Computed values

Compound; System; Functional; in-plane lateral strain [%]
WSSe; nanosheet, +4% uniaxial strain along a shortest lattice vector; r²SCAN; -0.938